DFT results

Crystal & Space group & Method & Result \\
\hline
Sr2FeAgO6 & R-3 & MACE-MPA-0 (machine-learned potential) & unit cell volume (hexagonal axes, Z = 3) 389.0 Å³ \\
MgSr$_3$O & Pm$\bar{3}$m, no. 221 & PBEsol & conventional cell volume 144.3 Å³; number of formula units Z 1; volume per atom 28.87 Å³ \\
CoFe$_9$Mn$_2$ & P$\bar{6}$m2, no. 187 & PET-OMat-S (machine-learned potential) & volume of the conventional unit cell 122.9 Å³; number of formula units Z 1 \\
CoCaCs$_2$O$_4$ & Pmn2$_1$, no. 31 & r2SCAN+U & unit-cell volume (16 atoms) 314.6 Å³ \\
BaLiSb & P4/nmm, no. 129 & SevenNet-0 (machine-learned potential) & unit-cell volume 186.6 Å³; number of atoms in the cell 6 \\
Mg2PbSnS4 & Pmm2 & r2SCAN+rVV10 & unit cell volume 173.4 Å³; number of atoms in the cell 8 \\
Sb$_2$O$_9$S$_2$ & P4$_1$2$_1$2, no. 92 & r²SCAN & volume of the unit cell 769.1 Å³; number of atoms in the cell 52 \\
SnAg$_2$Au$_2$Sb & R3m, no. 160 & r²SCAN & volume of the unit cell (hexagonal axes, 18 atoms) 409.0 Å³ \\
Al$_3$InP$_4$ & R3m, no. 160 & GFN1-xTB (tight binding) & conventional cell volume (hexagonal axes) 545.2 Å³; number of formula units Z 3; volume per atom 22.72 Å³ \\
D022 Ga$_3$Nb & - & PET-MAD-S 1.6 (machine-learned potential) & unit-cell volume 125.3 Å³; number of formula units Z 2; volume per atom 15.66 Å³ \\
La$_2$OSe$_2$ & Cmc2$_1$, no. 36 & r2SCAN+rVV10 & volume of the conventional unit cell 500.2 Å³; number of formula units Z 4 \\
Ca$_2$CuP$_2$O$_8$ & P$\bar{1}$, no. 2 & r2SCAN+U & volume of the conventional unit cell (Z = 1) 167.0 Å³ \\